Computed values

According to r2SCAN+rVV10, Cs2LiTlBr6 [Fm-3m, no. 225] has an electric field gradient Vzz at Cs of 0.00 ×10²¹ V/m², an electric field gradient Vzz at Li of 0.00 ×10²¹ V/m², an electric field gradient Vzz at Tl of 0.00 ×10²¹ V/m², an electric field gradient Vzz at Br of 31.1 ×10²¹ V/m², an asymmetry parameter of the electric field gradient at Br of 0.00 and a magnitude of the Br quadrupole coupling constant of 232 MHz.

At the r²SCAN level, MgZr5Sn3 [P63/mcm, no. 193] shows a bulk modulus −V(∂P/∂V) of 105 GPa.